Calculations on PtV<sub>2</sub>Te<sub>6</sub> in #12 with r²SCAN+rVV10 yield an energy above hull (E<sub>hull</sub>) of 191 meV atom⁻¹, an E<sub>coh</sub> of 3.76 eV/atom, a density of states at the Fermi energy of 0.25 per eV per atom, a bare Sommerfeld coefficient of 5.22 mJ/(mol K²), a D<sub>calc</sub> of 7.67 g/cm³ and an E<sub>form</sub> (SOC) of -0.302 eV/atom. Calculations on AcGaIO<sub>6</sub> in #149 with r²SCAN yield an energy above hull (E<sub>hull</sub>) of 78 meV atom⁻¹, an E<sub>coh</sub> of 4.49 eV/atom, a density of states at the Fermi energy of 0.07 per eV per atom, a bare Sommerfeld coefficient of 1.62 mJ/(mol K²), a D<sub>calc</sub> of 6.63 g/cm³ and an E<sub>form</sub> (SOC) of -1.738 eV/atom. Calculations on La3Ni3Si7 in Amm2 with r²SCAN yield an energy above hull (E<sub>hull</sub>) of 0.0 meV atom⁻¹, an E<sub>coh</sub> of 5.27 eV/atom, a density of states at the Fermi energy of 0.29 per eV per atom, a bare Sommerfeld coefficient of 9.0 mJ/(mol K²) and a D<sub>calc</sub> of 5.75 g/cm³. Calculations on CaCuAlSi<sub>2</sub> in #119 with r²SCAN yield an energy above hull (E<sub>hull</sub>) of 33 meV atom⁻¹, an E<sub>coh</sub> of 4.15 eV/atom, a density of states at the Fermi energy of 0.24 per eV per atom, a bare Sommerfeld coefficient of 2.85 mJ/(mol K²) and a D<sub>calc</sub> of 3.58 g/cm³. Calculations on ZrTi<sub>2</sub>N<sub>3</sub> in #71 with r²SCAN yield an energy above hull (E<sub>hull</sub>) of 61 meV atom⁻¹, an E<sub>coh</sub> of 6.79 eV/atom, a density of states at the Fermi energy of 0.40 per eV per atom, a bare Sommerfeld coefficient of 5.70 mJ/(mol K²) and a D<sub>calc</sub> of 6.08 g/cm³. Calculations on Ca<sub>4</sub>Ir<sub>7</sub>As<sub>6</sub> in #229 with r²SCAN yield an energy above hull (E<sub>hull</sub>) of 8 meV atom⁻¹, an E<sub>coh</sub> of 5.18 eV/atom, a density of states at the Fermi energy of 0.45 per eV per atom, a bare Sommerfeld coefficient of 18.2 mJ/(mol K²), a D<sub>calc</sub> of 11.19 g/cm³ and an E<sub>form</sub> (SOC) of -0.721 eV/atom. Calculations on Ti<sub>2</sub>Bi in #139 with r²SCAN yield an energy above hull (E<sub>hull</sub>) of 0.0 meV atom⁻¹, an E<sub>coh</sub> of 4.13 eV/atom, a density of states at the Fermi energy of 0.49 per eV per atom, a bare Sommerfeld coefficient of 3.48 mJ/(mol K²), a D<sub>calc</sub> of 7.83 g/cm³ and an E<sub>form</sub> (SOC) of -0.215 eV/atom. Calculations on Tl<sub>5</sub>GeTe<sub>4</sub>Br<sub>2</sub> in #38 with r²SCAN+rVV10 yield an energy above hull (E<sub>hull</sub>) of 90 meV atom⁻¹, an E<sub>coh</sub> of 2.80 eV/atom, a density of states at the Fermi energy of 0.15 per eV per atom, a bare Sommerfeld coefficient of 4.2 mJ/(mol K²), a D<sub>calc</sub> of 6.78 g/cm³ and an E<sub>form</sub> (SOC) of -0.346 eV/atom.